Calculated properties

| Compound | Space group | Theory | Remark | Result |
|---|---|---|---|---|
| Ca2AuBi | Fm-3m | r2SCAN+rVV10 | - | net moment 0.00 μB/formula unit |
| orthorhombic Zr<sub>4</sub>HfN<sub>6</sub> | Cmcm | PBEsol | - | magnetic moment 0.00 μB/formula unit |
| MnAl3 | P42/mnm | r2SCAN+rVV10 | other calculations of this phase find no net moment | magnetic moment 1.0 μB/formula unit |
| orthorhombic LaPbTlCl<sub>6</sub> | Imm2 | r2SCAN+rVV10 | - | total spin moment 0.00 μB/formula unit |
| orthorhombic NdTe<sub>2</sub>Se | Cmcm | optB86b-vdW | 4f moments left out | total spin moment per formula unit 0.00 μB |
| LaMn2GeSi | I4mm | HSE06 | other calculations of this phase find no net moment | total spin moment 7.54 μB/formula unit |
| rhombohedral germanium(II) selenide | - | r2SCAN+rVV10 | - | magnetic moment 0.00 μB per formula unit |
| Ba2NbRhSe6 | P-3m1 | r2SCAN | - | total magnetic moment 0.00 μB/formula unit |
| RbPdAuCl4 | No. 12 | r2SCAN | - | magnetic moment 0.00 μB per formula unit |
| tetragonal MoTa<sub>2</sub>C<sub>2</sub> | P4/mmm | r2SCAN | - | total spin moment 0.00 μB/formula unit |
| monoclinic Ir<sub>7</sub>Co<sub>24</sub>Sc<sub>16</sub>As | C2/m | r2SCAN | - | total magnetic moment 0.00 μB/formula unit |
| tetragonal CdHgTe<sub>2</sub> | P4<sub>2</sub>/m | r2SCAN+rVV10 | - | magnetic moment 0.00 μB per formula unit |
| monoclinic NiFe<sub>5</sub> | C2/m | HSE03 | not the ground state | magnetic moment per formula unit 14.59 μB |
| monoclinic InBiS<sub>2</sub> | P2<sub>1</sub>/m | HSE06 | - | magnetic moment per formula unit 0.00 μB |
| tetragonal W<sub>8</sub>V<sub>3</sub>Ti | P-4m2 | MN15-L | doubtful; another spin order may be lower | magnetic moment per formula unit 2.83 μB |
| triclinic Mn<sub>3</sub>SbO<sub>6</sub> | P1 | r2SCAN+U | - | net magnetic moment 4.0 μB per formula unit |
| CuGaSnSe4 | I-4 | r2SCAN+rVV10 | - | magnetic moment 0.00 μB/formula unit |
| trigonal Ga<sub>4</sub>Pt<sub>5</sub>Y<sub>2</sub> | P-3m1 | MS2 | - | magnetic moment 0.00 μB per formula unit |
| triclinic Ga<sub>8</sub>In<sub>9</sub>Cu<sub>18</sub>GdO<sub>36</sub> | P1 | r2SCAN | the magnetic order is undecided | magnetic moment per formula unit 7.00 μB |
| trigonal CdSb<sub>2</sub>O<sub>6</sub> | P-31m | HSE06 | - | total magnetization 0.00 μB per formula unit |
| tetragonal TaMnSr<sub>2</sub>O<sub>6</sub> | I4/m | r2SCAN | - | total magnetic moment 0.00 μB/formula unit |
| L21 SnFeRu<sub>2</sub> | - | PBE | - | net magnetic moment per f.u. 4.12 μB |
| Cs7Sm2Zn7 | P-3m1 | r2SCAN | 4f moments left out | net moment per formula unit 0.00 μB |
| hexagonal AlV<sub>2</sub>TiC<sub>2</sub> | P6<sub>3</sub>/mmc | r2SCAN | - | net magnetic moment 0.00 μB per formula unit |
| cubic Ir<sub>2</sub>LiH<sub>6</sub> | Fm-3m | r2SCAN | - | net moment 0.00 μB/formula unit |
| tetragonal CdPd<sub>5</sub>S | P4/mmm | r2SCAN | - | magnetic moment per formula unit 0.00 μB |
| cubic TaRaO<sub>3</sub> | Pm-3m | r2SCAN+rVV10 | - | total magnetic moment 0.00 μB per formula unit |
| tetragonal MgSb<sub>2</sub> | I4<sub>1</sub>22 | r2SCAN | - | total magnetic moment 0.00 μB/formula unit |
| monoclinic PbNa<sub>2</sub>RbF<sub>8</sub> | P2/m | r2SCAN | - | net magnetic moment 0.00 μB/formula unit |
| orthorhombic iron arsenide sulfide | Pmn2<sub>1</sub> | r2SCAN | - | total magnetic moment 0.00 μB/formula unit |
| In2TiFCl4 | P4/mmm | r2SCAN | another spin order may be lower | magnetic moment per formula unit 1.00 μB |
| tetragonal Al<sub>2</sub>CuLiS<sub>4</sub> | I-4 | PBE | - | total spin moment 0.00 μB per formula unit |